palladium ditelluride (Cmce); r2SCAN+rVV10 (remark: elastically unstable); elastic stiffness constant C11: 104 GPa; elastic stiffness constant C12: 52.6 GPa; elastic stiffness constant C13: 32.9 GPa; elastic stiffness constant C22: 98.0 GPa; elastic stiffness constant C23: 34.3 GPa; elastic stiffness constant C33: 57.8 GPa
N2H8Cu3P4O12F4 (P21/c); r2SCAN+rVV10; elastic stiffness constant C11: 52.4 GPa; elastic stiffness constant C12: 28.2 GPa; elastic stiffness constant C13: 30.0 GPa; elastic stiffness constant C22: 96.9 GPa; elastic stiffness constant C23: 38.5 GPa; elastic stiffness constant C33: 75.4 GPa
Ga8PtLa2 (P4/mmm); r²SCAN; elastic stiffness constant C11: 151 GPa; elastic stiffness constant C12: 33.4 GPa; elastic stiffness constant C13: 45.7 GPa; elastic stiffness constant C33: 131 GPa; elastic stiffness constant C44: 38.6 GPa; elastic stiffness constant C66: 37.5 GPa
Zr3GeCN (P-3m1); r²SCAN; elastic stiffness constant C11: 305 GPa; elastic stiffness constant C12: 96.1 GPa; elastic stiffness constant C13: 136 GPa; elastic stiffness constant C33: 288 GPa; elastic stiffness constant C44: 119 GPa; elastic stiffness constant C14: 4.0 GPa
Ag3SbS4 (Pmn21); r²SCAN; elastic stiffness constant C44: 10.1 GPa; elastic stiffness constant C55: 10.8 GPa; elastic stiffness constant C66: 9.9 GPa
zinc blende magnesium selenide; r2SCAN+rVV10; elastic stiffness constant C11: 63.4 GPa; elastic stiffness constant C12: 44.4 GPa; elastic stiffness constant C44: 25.6 GPa
C12H21N2NaS (P-1); r2SCAN+rVV10; elastic stiffness constant C11: 23.8 GPa; elastic stiffness constant C12: 6.3 GPa; elastic stiffness constant C13: 8.2 GPa; elastic stiffness constant C22: 18.6 GPa; elastic stiffness constant C23: 7.6 GPa; elastic stiffness constant C33: 17.8 GPa
Sn2In2CuAgS8 (Imm2); r²SCAN; elastic stiffness constant C11: 126 GPa; elastic stiffness constant C12: 39.3 GPa; elastic stiffness constant C13: 63.2 GPa; elastic stiffness constant C22: 113 GPa; elastic stiffness constant C23: 62.4 GPa; elastic stiffness constant C33: 96.2 GPa